crystal, space group, case, functional, (1+/1−) CTL above the VBM [eV], (1+/1−) CTL below the CBM [eV]
BaCa2(CO3)2F2, Cmcm, "F on O's site, site 16h at 0.2 0.16 0.13", HSE06, 3.67, 3.11